First-principles data

Within r²SCAN, W$_{4}$GeSi$_{7}$ (Pmm2) is found to have an intrinsic resistivity at 300 K of 11.9 micro-ohm cm.
NbV$_{5}$C$_{3}$ (P31m) was studied in r²SCAN+D3(BJ)+SOC, where its enthalpy of formation equals -0.56 eV per atom.
Y$_{2}$UPuO$_{8}$ (Pmmm) was studied in HSE, where its calculated band gap equals 2.39 eV.
CsReF8 (P4/nmm) was studied in r²SCAN, where its n-type DOS effective mass equals 19 m_e, its effective density of states in the conduction band at 300 K equals 2.1e+21 cm^-3, its ΔE to next CB equals 0.00 eV, its valence-band density-of-states effective mass equals 38 m_e, its effective valence band density of states (300 K) equals 5.8e+21 cm^-3 and its energy spacing of the two uppermost valence bands equals 0.00 eV.